DFT results

| Formula | Space group | Case | Method | Result |
|---|---|---|---|---|
| Co2 Si2 Ta1 Ti1 | Amm2 | -3.6% (010) biaxial strain, out-of-plane dimension fixed | PET-OMat-S (machine-learned potential) | energy relative to the unstrained cell 44.00 meV/atom; mean in-plane stress, positive in tension -15.90 GPa |
| Cd1 Mg1 O3 Zn1 | P3m1 | +1.5% [11̄00] uniaxial strain, lateral dimensions fixed | r2SCAN-L | energy relative to the unstrained cell 1.308 meV/atom; uniaxial stress, positive in tension 2.464 GPa |
| tetragonal SiS2 | I-42d | +1.12% shear strain between [110] and [001] | PET-OMAD-S (machine-learned potential) | energy relative to the unstrained cell 0.270 meV/atom; shear stress 0.350 GPa |
| Co1 Fe1 Ni2 | P4/mmm | (001) biaxial strain, ε = -2% | MACE-MPA-0 (machine-learned potential) | energy relative to the unstrained cell 9.553 meV/atom; mean in-plane stress, positive in tension -7.189 GPa |
| yuanjiangite (AuSn) | - | +2% (0001) biaxial strain, out-of-plane dimension fixed | CHGNet 0.3.0 (machine-learned potential) | energy relative to the unstrained cell 6.992 meV/atom; mean in-plane stress, positive in tension 1.934 GPa |
| Co1 Zn5 Zr1 | P4/mmm | -2.4% (001) biaxial strain, out-of-plane dimension fixed | MACE-MPA-0 (machine-learned potential) | energy relative to the unstrained cell 13.18 meV/atom; mean in-plane stress, positive in tension -5.829 GPa |
| As1 Fe1 Mn2 | F4̄3m | +1% [111] uniaxial strain, lateral dimensions fixed | SevenNet-0 (machine-learned potential) | energy relative to the unstrained cell 0.817 meV/atom; uniaxial stress, positive in tension 2.255 GPa |
| chalcopyrite MgSiAs2 | I-42d | -3% biaxial strain in the (001) plane | SevenNet-l3i5+D3(BJ) (machine-learned potential) | energy relative to the unstrained cell 7.183 meV/atom; mean in-plane stress, positive in tension -1.617 GPa |
| O3 Te1 | R3̄c | +2.4% (0001) biaxial strain, out-of-plane dimension fixed | PET-OMat-S (machine-learned potential) | energy relative to the unstrained cell 7.479 meV/atom; mean in-plane stress, positive in tension 4.017 GPa |
| Au1 Ca1 F5 | P1̄ | +1% (001) biaxial strain, out-of-plane dimension fixed | DFT (r2SCAN) | energy relative to the unstrained cell 0.726 meV/atom; mean in-plane stress, positive in tension 0.666 GPa |
| Ag2 Ba3 Sb4 | C2/m | shear strain of +4.5% between the [001] and [010] directions | HISS+SOC | energy relative to the unstrained cell 3.120 meV/atom; shear stress 0.664 GPa |
| dhcp Al | P6₃/mmc | +2.25% (0001) biaxial strain, out-of-plane dimension fixed | PET-MAD-S 1.6 (machine-learned potential) | energy relative to the unstrained cell 9.791 meV/atom; mean in-plane stress, positive in tension 4.117 GPa |